Computed values

Formula & Symmetry & System & Method & Remark & Result \\
\hline
In4NAsBi2 & P3m1, No. 156 & - & DFT-r2SCAN & - & mass density 6.807 g cm⁻³; average nearest-neighbor distance 2.549 Å; unit-cell parameter a 4.297 Å; c 14.74 Å; average Bi-site bond length (4 nearest neighbors) 2.866 Å \\
Ba4SbN4 & C2, No. 5 & - & r2SCAN+rVV10 & - & mass density 5.13 g cm⁻³; E_hull (compound itself excluded from the hull) 143 meV per atom; E_coh per atom 4.23 eV/atom \\
InCrFBrCl & Pmmm, No. 47 & (3,3) superlattice & DFT-r2SCAN & - & mass density 4.486 g cm⁻³; average nearest-neighbor distance 2.492 Å; unit-cell parameter a 3.960 Å; cell parameter along the b axis 5.363 Å; c 15.75 Å; mean separation ⟨d⟩ between bromine and its 2 closest neighbors 2.710 Å \\
MoMnSi & Pnma, No. 62 & - & DFT-r2SCAN & - & mass density 7.32 g cm⁻³; E_hull (compound itself excluded from the hull) 4 meV per atom; E_coh per atom 4.87 eV/atom; density of states at the Fermi level 0.36 per eV per atom \\
ZrSiO & P4/nmm, No. 129 & - & DFT-PBEsol & - & mass density 5.76 g cm⁻³; E_hull (compound itself excluded from the hull) 252 meV per atom; density of states at the Fermi level 0.21 per eV per atom \\
BaHfAs2 & R-3m, No. 166 & - & DFT-r2SCAN & - & mass density 7.26 g cm⁻³; E_hull (compound itself excluded from the hull) -26 meV per atom; E_coh per atom 4.81 eV/atom; density of states at the Fermi level 0.12 per eV per atom \\
Hf25.6Zr12O36.8N25.6 glass & - & - & r2SCAN+rVV10 & a learned potential made the glass & ρ 8.390 g cm⁻³; Young's modulus E 150.032 GPa; average cation coordination number 5.881; avg. bond length 2.131 Å; ΔE_form -2.840 eV/atom \\
VCrGe2 & Fm-3m, No. 225 & non-spin-polarized & DFT-r2SCAN & - & mass density 7.66 g cm⁻³; E_coh per atom 3.69 eV/atom; density of states at the Fermi level 0.941 per eV per atom \\
Bi2S2Se & Immm, No. 71 & - & DFT-r2SCAN & - & mass density 6.182 g cm⁻³; average nearest-neighbor distance 2.828 Å; unit-cell parameter a 4.106 Å; cell parameter along the b axis 5.564 Å; c 13.20 Å; average Bi-site bond length (6 nearest neighbors) 2.854 Å \\
Au3IrOF4 & P21, No. 4 & - & DFT-r2SCAN & - & mass density 10.20 g cm⁻³; E_coh per atom 3.58 eV/atom; density of states at the Fermi level 0.08 per eV per atom \\
MnPd4 & I4/m, No. 87 & - & DFT-r2SCAN & - & mass density 10.71 g cm⁻³; E_hull (compound itself excluded from the hull) 9 meV per atom; E_coh per atom 4.22 eV/atom; density of states at the Fermi level 0.97 per eV per atom \\
amorphous Ga39In39Zn22 oxide & - & - & r2SCAN+rVV10 & a learned potential made the glass & ρ 5.98 g cm⁻³ \\
NbInAl2 & Pmma, No. 51 & non-spin-polarized & DFT-r2SCAN & - & mass density 5.67 g cm⁻³; E_coh per atom 4.19 eV/atom; density of states at the Fermi level 0.436 per eV per atom \\
BaCrMoTe4 & P1, No. 1 & - & DFT-r2SCAN & - & mass density 5.94 g cm⁻³; E_hull (compound itself excluded from the hull) 74 meV per atom; E_coh per atom 3.70 eV/atom; density of states at the Fermi level 0.22 per eV per atom \\
Sr5GeAs2 & C2/c, No. 15 & non-spin-polarized & DFT-r2SCAN & - & mass density 4.09 g cm⁻³; E_coh per atom 3.40 eV/atom \\
Ta5CN4 & R-3m, No. 166 & - & DFT-r2SCAN & - & mass density 14.90 g cm⁻³; E_coh per atom 7.84 eV/atom; density of states at the Fermi level 0.106 per eV per atom \\
CuTiVO5 & P-1, No. 2 & non-spin-polarized & DFT-r2SCAN & - & mass density 4.33 g cm⁻³; E_coh per atom 5.85 eV/atom \\
CaGeN2 & I-42d & - & DFT-r2SCAN & - & mass density 4.44 g cm⁻³; E_hull (compound itself excluded from the hull) 6 meV per atom; E_coh per atom 4.67 eV/atom \\
Chevrel-phase LaMo6Se8 & - & - & DFT-r2SCAN & - & mass density 7.00 g cm⁻³ \\
NaTiS4 & P21/c & - & r2SCAN+rVV10 & - & mass density 2.66 g cm⁻³; E_hull (compound itself excluded from the hull) 4 meV per atom; E_coh per atom 4.20 eV/atom \\
LaLuS2 & R-3m, No. 166 & - & DFT-r2SCAN & - & mass density 7.039 g cm⁻³; average nearest-neighbor distance 2.757 Å; unit-cell parameter a 3.900 Å; c 20.31 Å; average Lu-site bond length (6 nearest neighbors) 2.691 Å \\
Ba12CaAg6 & Im-3, No. 204 & - & DFT-r2SCAN & - & mass density 4.33 g cm⁻³ \\
amorphous W54Ta38Ir8 & - & - & DFT-r2SCAN & a learned potential made the glass & ρ 17.798 g cm⁻³; average atomic coordination 12.813; avg. bond length 2.925 Å; ΔE_form 0.164 eV/atom \\
GaAl2P3 & Cc, No. 9 & - & r2SCAN+rVV10 & - & mass density 2.95 g cm⁻³; E_hull (compound itself excluded from the hull) 3 meV per atom; E_coh per atom 4.18 eV/atom \\
Hf2VC3 & Immm, No. 71 & - & DFT-r2SCAN & - & mass density 10.84 g cm⁻³; E_hull (compound itself excluded from the hull) 147 meV per atom; E_coh per atom 7.49 eV/atom; density of states at the Fermi level 0.35 per eV per atom \\
Cu2Cd Laves phase & P63/mmc & - & DFT-r2SCAN & - & mass density 9.28 g cm⁻³; E_coh per atom 2.95 eV/atom; density of states at the Fermi level 0.334 per eV per atom \\
silicon-arsenic-tellurium-selenium glass (9 at.% Si, 35 at.% As, 41.4 at.% Te and 14.6 at.% Se) & - & - & a learned potential & - & ρ 4.744 g cm⁻³; total atomic number density 30.681 atoms/nm³; average coordination number Z 2.592 \\
Cu3MoO6 & P-1, No. 2 & - & DFT-r2SCAN & - & mass density 5.33 g cm⁻³; E_coh per atom 4.63 eV/atom; density of states at the Fermi level 0.211 per eV per atom \\
silver-tellurium-selenium glass (6 at.% Ag, 87 at.% Te and 7 at.% Se) & - & - & r2SCAN+rVV10 & a learned potential made the glass & ρ 5.946 g cm⁻³; Young's modulus E 21.373 GPa; average atomic coordination 2.680; avg. bond length 2.845 Å; ΔE_form 0.107 eV/atom \\
LaPtZn2Ge & Imm2, No. 44 & - & DFT-r2SCAN & - & mass density 9.25 g cm⁻³ \\
Sr3Mn2TiO9 & P-3m1, No. 164 & - & DFT-r2SCAN & - & mass density 5.58 g cm⁻³; E_hull (compound itself excluded from the hull) 10 meV per atom; E_coh per atom 5.71 eV/atom \\
Gd2VO5 & Cm, No. 8 & - & r2SCAN+U & - & mass density 7.55 g cm⁻³; E_hull (compound itself excluded from the hull) 316 meV per atom \\